[r2SCAN+U] ZnIn2CrF6 (space group I4/mmm): mean Bader basin volume V_Bader of Zn = 8.5 Å3, mean Bader basin volume V_Bader of In = 24.2 Å3, mean Bader basin volume V_Bader of Cr = 10.4 Å3, mean Bader basin volume V_Bader of F = 13.3 Å3
[r²SCAN] Ca2Au3 (space group Immm): mean Bader basin volume V_Bader of Ca = 13.9 Å3, mean Bader basin volume V_Bader of Au = 29.3 Å3
[r²SCAN] Ti2V (space group Cmmm): mean Bader basin volume V_Bader of Ti = 15.1 Å3, mean Bader basin volume V_Bader of V = 19.6 Å3
[r²SCAN] Ti4NbPd3 (space group P4/mmm): mean Bader basin volume V_Bader of Ti = 11.1 Å3, mean Bader basin volume V_Bader of Nb = 21.0 Å3, mean Bader basin volume V_Bader of Pd = 21.2 Å3
[r²SCAN] ordered LaIn0.8Ga0.2 (space group P4/mmm): mean Bader basin volume V_Bader of La = 26.1 Å3, mean Bader basin volume V_Bader of In = 35.2 Å3, mean Bader basin volume V_Bader of Ga = 30.2 Å3
[r²SCAN] Ti2TaZn (space group P4/mmm): mean Bader basin volume V_Bader of Ti = 12.3 Å3, mean Bader basin volume V_Bader of Ta = 23.1 Å3, mean Bader basin volume V_Bader of Zn = 19.4 Å3
[r2SCAN+rVV10] C11H10O2 (space group P-1): mean Bader basin volume V_Bader of C = 9.5 Å3, mean Bader basin volume V_Bader of H = 6.7 Å3, mean Bader basin volume V_Bader of O = 16.7 Å3
[r²SCAN] YScZn2Sn2 (space group P63/mmc): mean Bader basin volume V_Bader of Y = 16.3 Å3, mean Bader basin volume V_Bader of Sc = 13.3 Å3, mean Bader basin volume V_Bader of Zn = 18.6 Å3, mean Bader basin volume V_Bader of Sn = 32.0 Å3
[r²SCAN] Ti8C5 (space group R-3m): mean Bader basin volume V_Bader of Ti = 11.6 Å3, mean Bader basin volume V_Bader of C = 13.6 Å3
[r²SCAN] Sr3Cu2 (space group R-3): mean Bader basin volume V_Bader of Sr = 28.8 Å3, mean Bader basin volume V_Bader of Cu = 40.2 Å3
[r2SCAN+U+rVV10] RbK2MnBr6 (space group P21/c): mean Bader basin volume V_Bader of Rb = 28.8 Å3, mean Bader basin volume V_Bader of K = 22.0 Å3, mean Bader basin volume V_Bader of Mn = 10.9 Å3, mean Bader basin volume V_Bader of Br = 40.9 Å3
[r2SCAN+U] KFeCl3 (space group Pnma): mean Bader basin volume V_Bader of K = 20.4 Å3, mean Bader basin volume V_Bader of Fe = 11.3 Å3, mean Bader basin volume V_Bader of Cl = 29.3 Å3
[r2SCAN+rVV10] C12H36AlCl3O6S6 (space group R-3): mean Bader basin volume V_Bader of Al = 3.2 Å3, mean Bader basin volume V_Bader of H = 6.1 Å3, mean Bader basin volume V_Bader of C = 11.0 Å3, mean Bader basin volume V_Bader of O = 15.3 Å3, mean Bader basin volume V_Bader of S = 16.6 Å3, mean Bader basin volume V_Bader of Cl = 36.4 Å3
[r2SCAN+rVV10] NaAuUSe3 (space group Cmcm): mean Bader basin volume V_Bader of Na = 10.3 Å3, mean Bader basin volume V_Bader of Au = 23.4 Å3, mean Bader basin volume V_Bader of U = 20.2 Å3, mean Bader basin volume V_Bader of Se = 31.5 Å3
[r²SCAN] ordered Rb0.5K1.5O (space group P-4m2): mean Bader basin volume V_Bader of Rb = 26.4 Å3, mean Bader basin volume V_Bader of K = 21.0 Å3, mean Bader basin volume V_Bader of O = 22.5 Å3
[r2SCAN+rVV10] BaAs2Te4 (space group Fdd2): mean Bader basin volume V_Bader of Ba = 28.6 Å3, mean Bader basin volume V_Bader of As = 26.2 Å3, mean Bader basin volume V_Bader of Te = 37.9 Å3